DFT results

Task: estimate the PET-OMat-S (machine-learned potential) result for MoInO4 in I41md.
Answer: unit cell volume (24 atoms) 299.3 Å³

Q: What does DFT-r2SCAN give for KCu10Se2 in P4/mmm?
A: The unit cell volume (13 atoms) is 195.8 Å³.

Task: estimate the DFT-PBEsol result for W2MoAl in P4_2/mmc.
Answer: unit-cell volume (Z = 2) 120.7 Å³

Task: estimate the PET-MAD-S 1.6 (machine-learned potential) result for SnSi4C5 in P3m1.
Answer: conventional cell volume 114.8 Å³ and number of formula units Z 1

Task: estimate the DFT (LDA) result for TiSn2Se6 in R-3.
Answer: cell volume V (hexagonal axes, 27 atoms) 623.5 Å³ and volume per atom 23.09 Å³

Task: estimate the DFT-r2SCAN result for Ti3RuGa2Ge3 in P-42_1m.
Answer: conventional cell volume (36 atoms) 607.0 Å³ and volume per atom 16.86 Å³

Q: What does PET-OMAD-S (machine-learned potential) give for hexagonal WC in P-6m2?
A: The cell volume V (Z = 1) is 20.63 Å³ and the volume per atom is 10.32 Å³.

Q: What does MACE-MPA-0 (machine-learned potential) give for Sc4TiN4P in Cm?
A: The volume of the conventional unit cell (20 atoms) is 246.6 Å³.